DFT results

We ran r²SCAN on CrPt2Si3 (Pmc2_1) and found that its elastic constant (C44) is 44.3 GPa, its elastic constant (C55) is 102 GPa and its elastic constant (C66) is 139 GPa. When BaLu2Si3O10 (P2_1/m) is calculated with r²SCAN, the elastic constant (C11) is 178 GPa, the elastic constant (C12) is 75.2 GPa, the elastic constant (C13) is 78.8 GPa, the elastic constant (C22) is 151 GPa, the elastic constant (C23) is 62.8 GPa and the elastic constant (C33) is 236 GPa. When C16H20CoN14S2 (P-1) is calculated with r2SCAN+rVV10, the elastic constant (C45) is 1.6 GPa, the elastic constant (C46) is -1.2 GPa and the elastic constant (C56) is -2.0 GPa. When orthorhombic nickel germanide (Pnma) is calculated with r²SCAN, the elastic constant (C11) is 232 GPa, the elastic constant (C12) is 147 GPa, the elastic constant (C13) is 108 GPa, the elastic constant (C22) is 201 GPa, the elastic constant (C23) is 110 GPa and the elastic constant (C33) is 194 GPa. We ran r²SCAN on YScZr2P4 (P2/m) and found that its elastic constant (C44) is 97.2 GPa, its elastic constant (C55) is 97.1 GPa, its elastic constant (C66) is 77.4 GPa, its elastic constant (C15) is -30.0 GPa, its elastic constant (C25) is 30.2 GPa and its elastic constant (C35) is 0.2 GPa. When Li4SrP2 (R-3m) is calculated with r²SCAN, the elastic constant (C11) is 108 GPa, the elastic constant (C12) is 19.3 GPa, the elastic constant (C13) is 11.4 GPa, the elastic constant (C33) is 99.1 GPa, the elastic constant (C44) is 30.3 GPa and the elastic constant (C14) is 3.7 GPa. We ran r2SCAN+U on xanthiosite (Ni3(AsO4)2) (P21/c) and found that its elastic constant (C46) is -3.2 GPa. When BaSrAgSn (F-43m) is calculated with r²SCAN (remark: elastically unstable), the elastic constant (C11) is 29.8 GPa, the elastic constant (C12) is 32.4 GPa and the elastic constant (C44) is 21.1 GPa. We ran r2SCAN+rVV10 on Ba3Pt2As4 (C2/m) and found that its elastic constant (C44) is 24.3 GPa, its elastic constant (C55) is 37.0 GPa, its elastic constant (C66) is 35.8 GPa, its elastic constant (C15) is 0.2 GPa, its elastic constant (C25) is -19.5 GPa and its elastic constant (C35) is -11.3 GPa. We ran r2SCAN+rVV10 on indium(I) iodide (Cmcm) and found that its elastic constant (C11) is 30.1 GPa, its elastic constant (C12) is 11.4 GPa, its elastic constant (C13) is 18.8 GPa, its elastic constant (C22) is 36.1 GPa, its elastic constant (C23) is 8.4 GPa and its elastic constant (C33) is 27.2 GPa. When Ca2MgBi2 (Cmc21) is calculated with r2SCAN+rVV10 and r2SCAN, the elastic constant (C44) is 17.2 GPa, the elastic constant (C55) is 30.0 GPa and the elastic constant (C66) is 34.1 GPa. When Y2CoSn2 (C2/m) is calculated with r²SCAN, the elastic constant (C46) is -0.4 GPa.